Calculated properties

InSbSe [Pnma] / G0W0 with spin-orbit coupling / calculated bandgap energy: 1.4 eV
Nb3Be2 [P4/mbm, #127] / DFT-r2SCAN / energy released on H2 uptake: 1.41 eV per molecule / first-step H2 uptake by mass: 0.68 %
ZrSeS [Pmn21, #31] / r2SCAN with spin–orbit coupling / SOC-induced valence-band spin splitting: 0.00 meV / k-linear spin-splitting coefficient of the valence band: 0.13 eV Å / conduction-electron spin splitting: 0.00 meV
Nb3Mo2C [Cmcm, #63] / DFT-r2SCAN / volume: 15 Å^3/atom
Sc2Ti2O7 [Fd-3m, #227] / Meep, on r2SCAN with the gap of HSE06 / flat-lens zone efficiency at λ = 365 nm: 85.9 %
TlYSe2 [R-3m] / r2SCAN+rVV10 / averaged Tl self-IFC: 26 N/m / averaged Y self-IFC: 116 N/m / averaged Se self-IFC: 83 N/m
ZnScRhO4 [Imma, #74] / DFT-r2SCAN / bulk modulus K: 180 GPa
Na2CdPb [F-43m, #216] / DFT-r2SCAN / 4d-projected electron count per Cd site in the occupied bands: 10 / centre of gravity of the occupied Cd 4d states with respect to the Fermi energy: -9.40 eV / 6s-projected electron count per Pb site in the occupied bands: 1.8 / centre of gravity of the occupied Pb 6s states with respect to the Fermi energy: -8.88 eV / 6p-projected electron count per Pb site in the occupied bands: 3.9 / centre of gravity of the occupied Pb 6p states with respect to the Fermi energy: -2.14 eV
Cs2Pt3S4 [Fmmm, #69] / DFT-r2SCAN / net spin moment: 0.0 μ_B/atom
inverse spinel magnesium indium sulfide [Imma, #74] / PBE+D3 / bulk modulus K: 72 GPa
CeCuO3 [R-3c, #167] / DFT-r2SCAN / near-Fermi-level density of states (DOS, window half-width ≈ 0.2 eV): 0.554 states/eV per atom
ordered Cd0.5Zn0.5Te [I-42d, #122], point defect Te_Cd / DFT-HSE06 / transition level ε(-1/-2) measured from the VBM: 1.50 eV / transition level ε(-1/-2) measured down from the CBM: 0.38 eV
K2Cd(N3)4 [C2/m, #12] / DFT-r2SCAN / stiffness coefficient c44: 3.9 GPa / stiffness coefficient c55: 15.3 GPa / stiffness coefficient c66: 8.5 GPa / stiffness coefficient c15: 11.6 GPa / stiffness coefficient c25: 4.3 GPa / stiffness coefficient c35: -0.2 GPa
Fr2Pu3S6 [C2/m] / r2SCAN+rVV10 / net spin moment with SOC: 13.55 μB per formula unit
LuSb2O4Cl [P4/mmm] / DFT-r2SCAN / density-of-states mass of conduction electrons: 0.29 m0 / effective density of states at the conduction band edge at 300 K: 3.9e+18 per cm³ / energy distance from the lowest conduction band to the next: 2.05 eV / mh: 0.85 m0 / hole DOS mass mdh: 1.5 m0 / 300 K effective density of valence-band states NV: 4.7e+19 per cm³
Zr2Ir3Ge [R-3m, #166] / DFT-r2SCAN / 4d-projected electron count per Zr site in the occupied bands: 3.0 / centre of gravity of the occupied Zr 4d states with respect to the Fermi energy: -2.76 eV / 5d-projected electron count per Ir site in the occupied bands: 8.0 / centre of gravity of the occupied Ir 5d states with respect to the Fermi energy: -3.40 eV / 4s-projected electron count per Ge site in the occupied bands: 1.3 / centre of gravity of the occupied Ge 4s states with respect to the Fermi energy: -10.27 eV